Calculated properties

crystal, space group, case, theory, mean lattice thermal conductivity at 300 K by the Boltzmann equation in r2SCAN [W/(m K)], lattice thermal conductivity in its worst direction at 300 K by the Boltzmann equation in r2SCAN [W/(m K)], ratio of the best direction's lattice thermal conductivity to the worst's at 300 K by the Boltzmann equation in r2SCAN, "mean width of the phonons, as a share of their frequency, at 300 K by the Boltzmann equation in r2SCAN [%]", share of the lattice thermal conductivity that is tunnelling between modes at 300 K by the Boltzmann equation in r2SCAN [%]
Pb₃Ge₁₀Te₁₀S₃, R3, temperature: 300, Boltzmann equation in r2SCAN+rVV10, 0.85, 0.59, 1.67, 3.00, 24.09
LuCuZnAs₂, P3m1, temperature: 300, Boltzmann equation in r2SCAN, 2.89, 1.60, 2.21, 4.51, 5.04
LiMoO₂, P1̄, temperature: 300, Boltzmann equation in r2SCAN, 5.38, 3.06, 2.31, 4.57, 11.21